Calculated properties

According to DFT (PBEsol), NiSi3P4 [I-42m] (-4.5% biaxial strain in the (001) plane, other dimensions held) has an energy relative to the unstrained cell of 62.24 meV/atom and a mean in-plane stress, positive in tension of -14.12 GPa. According to PET-MAD-S 1.6 (machine-learned potential), famatinite (Cu3SbS4) (+2.25% shear strain between [110] and [001]) has an energy relative to the unstrained cell of 1.360 meV/atom and a shear stress of 0.968 GPa. At the EAM (force field) level, Co2AgCu [R3m] (+2% biaxial strain in the (0001) plane) shows an energy relative to the unstrained cell of 7.308 meV/atom and a mean in-plane stress, positive in tension of 4.297 GPa. At the EAM (force field) level, body-centered cubic Nb (-2% uniaxial strain along [110]) shows an energy relative to the unstrained cell of 2.462 meV/atom and a uniaxial stress, positive in tension of -2.232 GPa. At the MACE-MPA-0 (machine-learned potential) level, GaBPSb [P3m1] (-4.5% uniaxial strain along [0001], other dimensions held) shows an energy relative to the unstrained cell of 19.32 meV/atom and a uniaxial stress, positive in tension of -7.118 GPa. At the DFT (PBEsol) level, layered LiNbO2 (+0.75% biaxial strain in the (0001) plane) shows an energy relative to the unstrained cell of 1.553 meV/atom and a mean in-plane stress, positive in tension of 4.011 GPa. According to SevenNet-l3i5 (machine-learned potential), KNaMgF4 [I4mm] (-3.6% biaxial strain in the (001) plane, other dimensions held) has an energy relative to the unstrained cell of 15.92 meV/atom and a mean in-plane stress, positive in tension of -5.464 GPa. According to r2SCAN meta-GGA, Ta4WTi2C7 [Cm] (-2.4% biaxial strain in the (001) plane, other dimensions held) has an energy relative to the unstrained cell of 32.04 meV/atom and a mean in-plane stress, positive in tension of -20.71 GPa. According to DFT (PBEsol), ScAlN2 [R3m] (+1.6% uniaxial strain along [1-100], other dimensions held) has an energy relative to the unstrained cell of 2.522 meV/atom and a uniaxial stress, positive in tension of 4.303 GPa. According to DFT (PBEsol), fcc Li (+3.6% biaxial strain in the (110) plane) (remark: doubtful) has an energy relative to the unstrained cell of 3.310 meV/atom. According to DFT (PBEsol), Ag [Fm-3m] (-2% biaxial strain in the (001) plane) (remark: doubtful) has an energy relative to the unstrained cell of 3.746 meV/atom. According to DFT (PBE), TiSiC2 [P-4m2] (-3% biaxial strain in the (110) plane, other dimensions held) has an energy relative to the unstrained cell of 29.01 meV/atom and a mean in-plane stress, positive in tension of -13.95 GPa.